First-principles data

Sn2GeSi5 (P3m1) was studied in HSE06, where its volume of the unit cell equals 190.5 Å³, its number of atoms in the cell equals 8 and its volume per atom equals 23.82 Å³.
Within r2SCAN, NbRhO4 (P21) is found to have a unit cell volume of 134.6 Å³, a number of formula units Z of 2 and a volume per atom of 11.22 Å³.
Rb2FCl (Pma2) was studied in PBE, where its conventional cell volume (Z = 2) equals 264.4 Å³.
Within r2SCAN+rVV10, CaRhAs2 (Pnma) is found to have a unit cell volume of 318.6 Å³ and a number of formula units Z of 4.